Simulation summary

Formula, Space group, Theory, Remark, Bulk/shear modulus ratio, Longitudinal sound velocity [km/s], Transverse sound velocity [km/s], Average sound velocity [km/s], T_Debye [K], κ_min [W m-1 K-1], experiment
holmium iron silicide HoFe2Si2, #139, r2SCAN, "metallic, and in good metals electrons carry most of the heat", 1.85, 5.66, 3.17, 3.53, 423, 1.1, -
zirconium palladium antimonide Zr5PdSb3, #193, r2SCAN, "metallic, and in good metals electrons carry most of the heat", 2.02, 5.07, 2.77, 3.09, 332, 0.77, -
calcium palladium antimonide CaPd4Sb2, #136, r2SCAN, "metallic, and in good metals electrons carry most of the heat", 3.57, 4.21, 1.90, 2.15, 237, 0.61, -
iron chromium oxide FeCr2O4, #63, r2SCAN+U, -, 2.30, 7.73, 4.06, 4.54, 636, 2.0, "FeCr2O4 (Fd-3m): longitudinal speed of sound = 8.65 km/s (298 K); FeCr2O4 (chromite, Fd-3m): Debye temperature = 695 K (from elastic constants)"
Cs2Nb3O5Cl7, #15, r2SCAN+rVV10, -, 1.89, 4.06, 2.26, 2.52, 262, 0.58, -
strontium indium arsenide SrIn2As2, #194, r2SCAN+rVV10, -, 1.58, 4.19, 2.45, 2.72, 266, 0.55, -
SrLaInO4, Pca21, r2SCAN, -, 2.58, 5.42, 2.74, 3.07, 365, 0.97, -
Sc-V-Fe compound ScVFe4, #216, r2SCAN, "metallic, and in good metals electrons carry most of the heat", 1.69, 5.96, 3.43, 3.81, 473, 1.2, -